According to r2SCAN+rVV10, a C49 ZrSi₂(010)/trigonal Nd₂O₂Se(011̄1) stack has a smallest cross-interface atomic separation of 2.14 angstrom.

At the r2SCAN+rVV10 level, a tetragonal Pd₄S(001)/rhombohedral Ga₂O₃(011̄2) stack shows a smallest cross-interface atomic separation of 2.13 angstrom and an interface dipole potential step ΔV of -0.39 eV.

At the r2SCAN+rVV10 level, a hexagonal InGaO₃(101̄2)/cubic SiC₂N₄(100) stack shows a smallest cross-interface atomic separation of 1.62 angstrom.

According to r2SCAN+rVV10, an α-Al(110)/tetragonal Bi₂O₂Se(103) stack has a smallest cross-interface atomic separation of 1.82 angstrom.

At the r2SCAN+rVV10 level, an orthorhombic PtSi(100)/tetragonal TlInTe₂(110) stack shows a smallest cross-interface atomic separation of 2.59 angstrom and an interface dipole potential step ΔV of 1.02 eV.

According to r2SCAN+rVV10, a hexagonal MoN(112̄0)/trigonal SiO₂(101̄0) stack has a smallest cross-interface atomic separation of 1.72 angstrom.

At the r2SCAN+rVV10 level, a delafossite PtCoO₂(0001)/palmierite-type Ba₃V₂O₈(0001) stack shows a smallest cross-interface atomic separation of 2.16 angstrom and an interface dipole potential step ΔV of 4.57 eV.

At the r2SCAN+rVV10 level, a B2 PrHg(111)/InSe(0001) (P6̄m2) stack shows a smallest cross-interface atomic separation of 2.84 angstrom and an interface dipole potential step ΔV of -2.78 eV.